First-principles data

DFT-r2SCAN predicts that V2Ir5Pd in Amm2 has a ΔE$_{hull}$ of 56 meV per atom, a cohesion energy of 6.58 eV/atom, an electronic DOS g(E$_F$) of 0.51 per eV per atom, a γ$_{bare}$ of 9.60 mJ/(mol K²), a theoretical density of 17.54 g/cc and a heat of formation with spin-orbit effects included of -0.450 eV/atom.